Calculations on Zr6TaIr5 [#65] with r2SCAN yield a closest Zr–Ir contact distance of 2.84 angstrom and a closest Zr–Ta contact distance of 2.87 angstrom.
With r²SCAN+rVV10, we obtain for GaS [R3m] a closest Ga–S contact distance of 2.33 angstrom.
Calculations on SrRhGa3 [#107] with r2SCAN yield a closest Rh–Ga contact distance of 2.46 angstrom and a closest Sr–Ga contact distance of 3.27 angstrom.
Calculations on Cs3In(SO4)3 [#161] with r2SCAN yield a closest S–O contact distance of 1.46 angstrom, a closest In–O contact distance of 2.13 angstrom and a closest Cs–O contact distance of 3.05 angstrom.
Calculations on ScIr5 [#65] with r2SCAN yield an Ir–Ir nearest-neighbor distance of 2.69 angstrom and a closest Sc–Ir contact distance of 2.74 angstrom.
With r²SCAN+rVV10, we obtain for BiIn2SnTe4 [P2/m] a closest In–Te contact distance of 3.15 angstrom, a closest Sn–Te contact distance of 3.15 angstrom and a closest Bi–Te contact distance of 3.16 angstrom.
Calculations on IrAuZn2 [#123] with r2SCAN yield a closest Au–Zn contact distance of 2.68 angstrom and a closest Ir–Zn contact distance of 2.68 angstrom.
With r2SCAN, we obtain for PbBi2MgO6 [#146] a closest Mg–O contact distance of 2.07 angstrom, a closest Pb–O contact distance of 2.13 angstrom and a closest Bi–O contact distance of 2.26 angstrom.
With r²SCAN+rVV10, we obtain for H2Te2O3F4 [#43] a closest H–O contact distance of 0.99 angstrom, a closest H–F contact distance of 1.61 angstrom, a closest Te–O contact distance of 1.90 angstrom and a closest Te–F contact distance of 1.96 angstrom.
Calculations on YSc2Ag2 [#127] with r2SCAN yield an Ag–Ag nearest-neighbor distance of 2.93 angstrom, a closest Sc–Ag contact distance of 2.95 angstrom and a closest Y–Ag contact distance of 3.16 angstrom.
With r2SCAN, we obtain for AgGa3 [#221] a closest Ag–Ga contact distance of 2.92 angstrom.
With r2SCAN, we obtain for HfCo6Zn6 [#71] a Co–Co nearest-neighbor distance of 2.40 angstrom, a closest Co–Zn contact distance of 2.47 angstrom and a closest Hf–Zn contact distance of 2.83 angstrom.